DFT results

| Crystal | Symmetry | Case | Method | Result | experiment |
|---|---|---|---|---|---|
| indium monosulfide | - | 2D slab | DFT-r2SCAN | unit-cell parameter a 3.880 angstrom; mean distance to the closest neighbouring atom 2.527 angstrom; thickness excluding van der Waals radii 5.141 angstrom; average nearest-neighbor distance around S (CN = 3) 2.527 angstrom | - |
| MoWSb3 | Cm | - | DFT-r2SCAN | unit-cell parameter a 14.63 angstrom; b-axis lattice constant 3.409 angstrom; c 10.51 angstrom; calculated density 10.05 g/cc; mean distance to the closest neighbouring atom 2.724 angstrom; lattice angle β of the conventional cell 125.5 ° | - |
| TiVCSi | #164 | - | DFT-r2SCAN | unit-cell parameter a 2.997 angstrom; c 12.35 angstrom; calculated density 4.804 g/cc; mean distance to the closest neighbouring atom 2.191 angstrom; shortest V–neighbor distance in the first coordination shell 2.041 angstrom; maximum first-shell bond length around vanadium 2.041 angstrom | - |
| In5GaAs6 | #156 | - | DFT-r2SCAN | unit-cell parameter a 4.259 angstrom; c 21.06 angstrom | - |
| ilmenite magnesium titanate | - | - | r2SCAN+rVV10 | unit-cell parameter a 5.044 angstrom; c 13.831 angstrom | a = 5.054, c = 13.898 Å (geikielite, ilmenite type, 299 K, X-ray diffraction) |
| La6Cu3Ni | Amm2 | - | DFT-r2SCAN | unit-cell parameter a 5.143 angstrom; b-axis lattice constant 5.145 angstrom; c 20.23 angstrom; calculated density 6.719 g/cc; mean distance to the closest neighbouring atom 3.064 angstrom; shortest Ni–neighbor distance in the first coordination shell 3.021 angstrom | - |
| HfCrC | #156 | - | DFT-r2SCAN | unit-cell parameter a 3.117 angstrom; c 4.810 angstrom; calculated density 9.948 g/cc; mean distance to the closest neighbouring atom 2.107 angstrom | - |
| scheelite zirconium germanate | - | - | DFT-HSE06 | unit-cell parameter a 4.863 angstrom; c 10.55 angstrom; calculated density 6.065 g/cc; mean distance to the closest neighbouring atom 1.829 angstrom; minimum distance between any two atoms 1.767 angstrom | a = 4.87, c = 10.57 Å (scheelite type) |
| SnGeO4 | Pmmm | Sb substituting for Sn (site 2 of 2), 1 in 6 | DFT-r2SCAN | unit-cell parameter a 3.058 angstrom; b-axis lattice constant 6.526 angstrom; c 6.564 angstrom; ⟨dNN⟩ (dopant site, 6-fold coordination) 1.979 angstrom; per-atom volume change ΔV/V0 1.453 % | - |
| MnCu4S5 | #82 | (001)-plane biaxial strain: -1% | DFT-PBEsol | unit-cell parameter a 8.035 angstrom; c 5.213 angstrom; calculated density 4.632 g/cc; mean distance to the closest neighbouring atom 2.168 angstrom; shortest S–neighbor distance in the first coordination shell 2.122 angstrom; maximum first-shell bond length around sulfur 2.264 angstrom | - |
| InGaSSe | - | substitutional Mg impurity at the Ga site (MgGa) in a sheet, 1 in every 9 substituted | DFT-r2SCAN | unit-cell parameter a 3.842 angstrom; thickness excluding van der Waals radii 5.009 angstrom; ⟨dNN⟩ (dopant site, 4-fold coordination) 2.624 angstrom; areal strain based on area per atom 1.513 % | - |
| PtPdGe4 | #166 | - | DFT-r2SCAN | unit-cell parameter a 4.253 angstrom; c 20.82 angstrom | - |